ZnCuP (P-62m) was studied in PBEsol, where its volume of the conventional unit cell equals 122.6 Å³ and its number of atoms in the cell equals 9.
Within r2SCAN+rVV10, Bi4TeI (#164) is found to have a volume of the conventional unit cell of 447.0 Å³ and a number of formula units Z of 2.